Computed values

compound & symmetry & functional & plasma frequency [eV] & RMS Fermi velocity [×10⁵ m/s] & ρ$_{0}$ × λ [×10⁻¹⁶ Ω m²] & ω$_{p}$,min [eV] & maximum plasma energy ħω_p [eV] & product of bulk resistivity and mean free path (ρ$_{0λ}$) along the optimal axis [×10⁻¹⁶ Ω m²] \\
\hline
tetragonal Hf2 Ir1 Zr1 & P4/mmm & DFT-r2SCAN & 4.40 & 4.25 & 11.6 & 4.16 & 4.51 & 11.1 \\
orthorhombic Al5 Ce1 Ni2 & Immm & DFT-r2SCAN & 3.74 & 4.83 & 18.4 & 3.39 & 4.26 & 14.3 \\
Zr2Pd2Cu & P4/mbm & DFT-r2SCAN & 3.85 & 3.78 & 13.3 & 3.58 & 4.33 & 12.0 \\
orthorhombic Ag2 Rh1 Sr3 & Pnma & DFT-r2SCAN & 2.15 & 2.85 & 33.6 & 1.85 & 2.49 & 27.1 \\
hexagonal Al1 Pd1 Zr1 & P6$_{3}$/mmc & DFT-r2SCAN & 4.91 & 5.50 & 11.6 & 2.94 & 7.42 & 5.32 \\
tetragonal Ga12 Rh1 Sc3 & P4/mmm & DFT-r2SCAN & 4.43 & 5.53 & 14.9 & 3.26 & 4.91 & 12.6 \\
monoclinic Cu2 Pt1 Sc8 & C2/m & DFT-r2SCAN & 1.37 & 1.73 & 48.9 & 1.23 & 1.52 & 36.6 \\
orthorhombic Bi1 Mg5 Rh6 & Cmmm & DFT-r2SCAN & 4.99 & 6.54 & 13.7 & 4.95 & 5.01 & 13.3 \\
tetragonal Nb1 Ni14 V1 & P4/mmm & DFT-r2SCAN & 2.64 & 1.89 & 17.7 & 2.06 & 2.89 & 15.5 \\